crystal & space group & theory & resistivity times mean free path along worst axis [×10⁻¹⁶ Ω m²] \\
\hline
Hf2Ti4Al3C3 & C2/c & DFT-r2SCAN & 55.5 \\
La3Mg2Au3Al & Amm2 & DFT-r2SCAN & 32.5 \\